compound & space group & case & expt. & functional & remark & result \\
\hline
amorphous Si56B24Sr20 oxide & - & - & - & r2SCAN+rVV10 & a learned potential made the glass & high-frequency dielectric constant 2.37; ε$_s$ 5.99 \\
B3 MgSe & - & - & - & AM05 & - & V/N 27 Å3/atom \\
ScPdCu & Cmcm & - & - & r2SCAN meta-GGA & - & formation energy -0.6 eV per atom \\
orthorhombic Hf$_4$C$_2$Sb & Cmcm, orthorhombic & - & - & r2SCAN meta-GGA & - & occupied Sb 5p band centre relative to E$_F$ -4.14 eV \\
δ-ZnCl$_2$(010)/cubic InP(110) interface & - & - & - & r2SCAN+rVV10 with HSE06 band edges & - & band offset VBM(ZnCl$_2$) − VBM(InP) -2.44 eV; band offset CBM(ZnCl$_2$) − CBM(InP) 1.74 eV \\
rhombohedral LaInS$_2$ & R$\bar{3}$m, rhombohedral & ε$_{biax}$ = -3% in the (0001) plane & - & HSE06 hybrid DFT & - & ε$_{zz}$ (z normal to the (0001) plane) 2.421 % \\
orthorhombic BaPtZn$_2$Ga & Imm2, orthorhombic & - & - & r2SCAN meta-GGA & - & resistivity × MFP, worst axis 33.3 ×10⁻¹⁶ Ω m² \\
Au2(Se2O5)(SeO3)2 & C2/c & - & - & r2SCAN shifted to the HSE06 gap & - & static index of refraction (electronic only) 2.07; high-frequency dielectric constant 4.29; index of refraction n for 589 nm light 2.16; zero-frequency electronic birefringence Δn(0) 0.191; birefringence Δn at 589 nm 0.223; Abbe number V$_d$ 15 \\
monoclinic Bi$_2$Se$_3$ (40$\bar{1}$) surface & C2/m, monoclinic & terminated by Se over Bi, Se, Bi and Se, from the bulk band edges & - & r2SCAN+rVV10 & - & surface ionization energy 5.2 eV \\
orthorhombic Sr$_3$Pd$_3$Sb & Cmcm, orthorhombic & Sb-121 Mossbauer data & - & r2SCAN meta-GGA & - & Sb IS vs. InSb 1.31 mm/s; e²qQ for Sb 6.43 mm/s; antimony electric field gradient (V$_{zz}$) -14.7 ×10²¹ V/m²; (V$_{xx}$ − V$_{yy}$)/V$_{zz}$ at the Sb site 0.09 \\
C14H24Cu2O18 & P-1 & - & - & r2SCAN+rVV10 & - & hole effective mass at 9° from the c axis 21 m_0; hole effective mass at 26° from the a axis 37 m_0 \\
trigonal AgSnGaF$_6$ & P312, trigonal & under 15 GPa & - & PET-OMat-S (machine-learned potential) & - & V/N 13 Å3/atom \\
Mn5Co3 & Cmmm & - & - & r2SCAN meta-GGA & - & net magnetic moment μ 1.7 Bohr magnetons per atom \\
trigonal Sr$_4$V$_2$O$_9$ & P$\bar{3}$c1, trigonal & free holes & - & r2SCAN+SOC & The holes are so heavy that they may hop rather than move in bands, which the calculation assumes & absolute Seebeck coefficient S(T = 600 K) at doping level N = 1e+18 cm⁻³ 834 uV/K; absolute Seebeck coefficient S(T = 600 K) at doping level N = 1e+19 cm⁻³ 636 uV/K; absolute Seebeck coefficient S(T = 600 K) at doping level N = 1e+20 cm⁻³ 437 uV/K; absolute Seebeck coefficient S(T = 600 K) at doping level N = 1e+21 cm⁻³ 234 uV/K \\
rhombohedral TlErSe$_2$ & R$\bar{3}$m, rhombohedral & - & - & r2SCAN and r2SCAN+rVV10 & - & static k value 21 \\
cubic antiperovskite Ca$_3$SbN (211) surface & - & - & - & r2SCAN meta-GGA & - & surface formation energy 1.1 J/m² \\
orthorhombic Ca$_5$AsN$_5$ & Pbcm, orthorhombic & - & - & r2SCAN shifted to the HSE06 gap & - & direct optical absorption onset E$_{onset}$ at 1 μm⁻¹ 3.09 eV; computed excess of the optical onset over the energy gap 0.22 eV; direct optical absorption onset E$_{onset}$ at 10 μm⁻¹ 3.64 eV; direct contribution to the absorption coefficient at 589 nm 0.00 per μm; photovoltaic efficiency limit of a 0.5 μm film from direct optical transitions 4.0 % \\
TiVMo2O6 & R3 & - & - & DFT-LDA & doubtful & computed VBM–CBM gap 0.0 eV \\
monoclinic Ta$_6$S(001)/skutterudite CoSb$_3$(110) contact & - & - & - & r2SCAN+rVV10 with HSE06 band edges & this method failed a lab check: a barrier's change between two metals on one substrate & electron Schottky barrier 0.55 eV; hole Schottky barrier 0.25 eV \\
CdZn2S3 & Cc & at 8 GPa & - & r2SCAN+D4 & - & computed lowest direct band-gap energy E$_{dir}$ 2.504 eV \\
tetragonal Sc$_2$InSb & I$\bar{4}$m2, tetragonal & - & - & r2SCAN meta-GGA & - & V/N 23 Å3/atom \\
Tb2Te4O11 & C2/c & - & - & r2SCAN meta-GGA & - & static k value 22 \\
rock-salt RbI & Fm-3m & - & formation enthalpy = -334 kJ/mol (cubic, 298 K) & revPBE & - & formation energy -1.5 eV per atom \\
triclinic Co$_3$Cr$_4$(PO$_4$)$_6$ (001) surface & P$\bar{1}$, triclinic & terminated by O over Cr, O and P & - & r2SCAN+U & - & surface relaxation Δz of the outer O atoms (relative to the slab center, outward positive) -0.03 Å \\